Computed values

Within DFT (r2SCAN), AgZn5 [Cmmm] is found to have a cell volume V (Z = 2) of 176.1 Å³.

Within PBE+D3(BJ), In1 K1 Sn1 [F-43m, #216] is found to have a unit cell volume of 395.3 Å³, a number of formula units Z of 4 and a volume per atom of 32.95 Å³.

zinc-blende SnC was studied in RPBE, where its volume of the unit cell (Z = 4) equals 133.8 Å³.

Ge1 N8 Si3 Zr2 [R3m, #160] was studied in DFT (PBEsol), where its volume of the unit cell (hexagonal axes) equals 436.2 Å³, its number of formula units Z equals 3 and its volume per atom equals 10.39 Å³.